Simulation summary

[r2SCAN meta-GGA] Th3CO (space group P3m1): volume of the conventional unit cell (5 atoms) = 108.0 Å³
[r2SCAN meta-GGA] Fe3Ni5 (space group R-3m): cell volume (hexagonal axes) = 264.6 Å³, number of formula units Z = 3
[HSE06 hybrid DFT] gold (space group R-3m): conventional cell volume (hexagonal axes) = 158.2 Å³, number of atoms in the cell = 9, volume per atom = 17.58 Å³
[r2SCAN+D3(BJ)] indium germanate (space group P21/c): conventional cell volume (22 atoms) = 280.1 Å³